1. Zr₂(PO₄)₃ (R3̄c): r2SCAN meta-GGA electric field gradient Vzz at Zr 1.61 ×10²¹ V/m², ηQ(Zr) 0.00, Zr NQCC (absolute value) 6.86 MHz, maximum zirconium nuclear quadrupole resonance (NQR) frequency 2.06 MHz, electric field gradient Vzz at P 0.54 ×10²¹ V/m², ηQ(P) 0.04